[r2SCAN meta-GGA] glassy W-Ni (29 at.% Ni, balance W) (remark: a learned potential made the glass; some cells are partly ordered; this method failed its lab check): thermal conductivity (electron + phonon) at 100 K = 2.32 W/m·K, thermal conductivity (electron + phonon) at 150 K = 3.29 W/m·K, thermal conductivity (electron + phonon) at 200 K = 4.21 W/m·K, thermal conductivity (electron + phonon) at 250 K = 5.12 W/m·K, thermal conductivity (electron + phonon) at 400 K = 7.81 W/m·K, thermal conductivity (electron + phonon) at 500 K = 9.62 W/m·K
[r2SCAN meta-GGA] glassy W-B-Ta (32 at.% B and 23 at.% Ta, balance W) (remark: a learned potential made the glass; this method failed its lab check): thermal conductivity (electron + phonon) at 600 K = 8.93 W/m·K
[r2SCAN meta-GGA] glassy Mo-Ni (28 at.% Ni, balance Mo) (remark: a learned potential made the glass; this method failed its lab check): thermal conductivity (electron + phonon) at 600 K = 14.4 W/m·K
[r2SCAN meta-GGA] amorphous W60B20N20 (remark: a learned potential made the glass; this method failed its lab check): thermal conductivity (electron + phonon) at 600 K = 7.94 W/m·K
[r2SCAN meta-GGA] W-N-Zr glass (39 at.% N and 5 at.% Zr, balance W) (remark: a learned potential made the glass; this method failed its lab check): thermal conductivity (electron + phonon) at 600 K = 6.34 W/m·K
[r2SCAN meta-GGA] glassy Ni3Nb2 (remark: a learned potential made the glass; this method failed its lab check): thermal conductivity (electron + phonon) at 100 K = 2.33 W/m·K, thermal conductivity (electron + phonon) at 150 K = 3.31 W/m·K, thermal conductivity (electron + phonon) at 200 K = 4.23 W/m·K, thermal conductivity (electron + phonon) at 250 K = 5.12 W/m·K, thermal conductivity (electron + phonon) at 400 K = 7.75 W/m·K, thermal conductivity (electron + phonon) at 500 K = 9.51 W/m·K
[r2SCAN meta-GGA] glassy Mo-Si (23 at.% Si, balance Mo) (remark: a learned potential made the glass; this method failed its lab check): thermal conductivity (electron + phonon) at 600 K = 11.7 W/m·K